First-principles data

Sr₅AuP (P2₁/m, monoclinic) by DFT-r2SCAN -> states at the Fermi level per eV per atom of its element (Sr 4d) 0.42, states at the Fermi level per eV per atom of its element (Au 5d) 0.017, states at the Fermi level per eV per atom of its element (P 3p) 0.078
ditantalum nitride (P-31m, trigonal) by DFT-r2SCAN -> states at the Fermi level per eV per atom of its element (Ta 5d) 0.39, states at the Fermi level per eV per atom of its element (N 2p) 0.036
Zr3SnC2 (P63/mmc) by DFT-r2SCAN -> states at the Fermi level per eV per atom of its element (Zr 4d) 0.43, states at the Fermi level per eV per atom of its element (Sn 5s) 0.018, states at the Fermi level per eV per atom of its element (Sn 5p) 0.18, states at the Fermi level per eV per atom of its element (C 2p) 0.059
Y₆IrCl₁₀ (P-1, triclinic) by r2SCAN+rVV10 -> states at the Fermi level per eV per atom of its element (Y 4d) 0.20, states at the Fermi level per eV per atom of its element (Ir 5d) 0.005, states at the Fermi level per eV per atom of its element (Cl 3p) 0.011